{"compound": "AuOSc2Ti", "space_group": "P4/mmm, tetragonal", "method": "r2SCAN meta-GGA", "Sc 3d orbital occupancy per atom": 1.9, "centre of gravity of the occupied Sc 3d states with respect to the Fermi energy [eV]": -2.25, "Ti 3d orbital occupancy per atom": 2.8, "centre of gravity of the occupied Ti 3d states with respect to the Fermi energy [eV]": -1.52, "Au 5d orbital occupancy per atom": 9.5, "centre of gravity of the occupied Au 5d states with respect to the Fermi energy [eV]": -4.96}
{"compound": "K2CaP4O12", "space_group": "I-4", "method": "r2SCAN meta-GGA", "K 3p orbital occupancy per atom": 6.0, "DOS-weighted average of E − E_VBM over occupied K 3p states [eV]": -10.35, "P 3p orbital occupancy per atom": 1.1, "DOS-weighted average of E − E_VBM over occupied P 3p states [eV]": -5.06, "O 2p orbital occupancy per atom": 5.0, "DOS-weighted average of E − E_VBM over occupied O 2p states [eV]": -2.27}
{"compound": "C11H10Cl2N2NiO", "space_group": "P-1, triclinic", "method": "r2SCAN+rVV10", "C 2p orbital occupancy per atom": 2.7, "DOS-weighted average of E − E_VBM over occupied C 2p states [eV]": -5.47, "O 2p orbital occupancy per atom": 4.1, "DOS-weighted average of E − E_VBM over occupied O 2p states [eV]": -5.59, "Cl 3p orbital occupancy per atom": 5.6, "DOS-weighted average of E − E_VBM over occupied Cl 3p states [eV]": -2.29}
{"compound": "Tl2AgAsSe4", "space_group": "P1", "method": "r2SCAN+rVV10", "Tl 6s orbital occupancy per atom": 1.9, "DOS-weighted average of E − E_VBM over occupied Tl 6s states [eV]": -4.53, "Tl 6p orbital occupancy per atom": 1.1, "Ag 4d orbital occupancy per atom": 9.8, "DOS-weighted average of E − E_VBM over occupied Ag 4d states [eV]": -3.59, "As 4s orbital occupancy per atom": 1.5}
{"compound": "Cs2O8P2Sn", "space_group": "P-3, trigonal", "method": "r2SCAN meta-GGA", "P 3p orbital occupancy per atom": 1.1, "DOS-weighted average of E − E_VBM over occupied P 3p states [eV]": -4.79, "O 2p orbital occupancy per atom": 5.1, "DOS-weighted average of E − E_VBM over occupied O 2p states [eV]": -2.43}
{"compound": "Cd6O8Rh", "space_group": "Fm-3m, cubic", "method": "r2SCAN meta-GGA", "Cd 4d orbital occupancy per atom": 9.9, "centre of gravity of the occupied Cd 4d states with respect to the Fermi energy [eV]": -7.44, "Rh 4d orbital occupancy per atom": 7.0, "centre of gravity of the occupied Rh 4d states with respect to the Fermi energy [eV]": -2.96, "O 2p orbital occupancy per atom": 5.2, "centre of gravity of the occupied O 2p states with respect to the Fermi energy [eV]": -3.08}
{"compound": "Co2S3Sn3", "space_group": "R-3, rhombohedral", "method": "r2SCAN meta-GGA", "Co 3d orbital occupancy per atom": 8.0, "DOS-weighted average of E − E_VBM over occupied Co 3d states [eV]": -1.67, "Sn 5s orbital occupancy per atom": 1.5, "DOS-weighted average of E − E_VBM over occupied Sn 5s states [eV]": -7.14, "Sn 5p orbital occupancy per atom": 2.2, "S 3p orbital occupancy per atom": 4.5}
{"compound": "C17H12N2O4", "space_group": "P-1, triclinic", "method": "r2SCAN+rVV10", "N 2p orbital occupancy per atom": 2.7, "DOS-weighted average of E − E_VBM over occupied N 2p states [eV]": -5.05}
{"compound": "AlCu6Ga2", "space_group": "C2/m, monoclinic", "method": "r2SCAN meta-GGA", "Cu 3d orbital occupancy per atom": 9.7, "centre of gravity of the occupied Cu 3d states with respect to the Fermi energy [eV]": -3.61, "Ga 4s orbital occupancy per atom": 1.2, "centre of gravity of the occupied Ga 4s states with respect to the Fermi energy [eV]": -7.44, "Ga 4p orbital occupancy per atom": 2.8, "centre of gravity of the occupied Ga 4p states with respect to the Fermi energy [eV]": -4.26}
{"compound": "IrMgSb", "space_group": "Pnma, orthorhombic", "method": "r2SCAN meta-GGA", "Ir 5d orbital occupancy per atom": 8.4, "centre of gravity of the occupied Ir 5d states with respect to the Fermi energy [eV]": -2.86, "Sb 5s orbital occupancy per atom": 1.6, "centre of gravity of the occupied Sb 5s states with respect to the Fermi energy [eV]": -10.52, "Sb 5p orbital occupancy per atom": 3.6, "centre of gravity of the occupied Sb 5p states with respect to the Fermi energy [eV]": -4.50}
{"compound": "La2Rh4ScSi3", "space_group": "P-4m2, tetragonal", "method": "r2SCAN meta-GGA", "Rh 4d orbital occupancy per atom": 8.4, "centre of gravity of the occupied Rh 4d states with respect to the Fermi energy [eV]": -2.96, "Si 3p orbital occupancy per atom": 2.8, "centre of gravity of the occupied Si 3p states with respect to the Fermi energy [eV]": -3.38}
{"compound": "B3InO6", "space_group": "C2, monoclinic", "method": "r2SCAN meta-GGA", "O 2p orbital occupancy per atom": 4.9, "DOS-weighted average of E − E_VBM over occupied O 2p states [eV]": -2.81}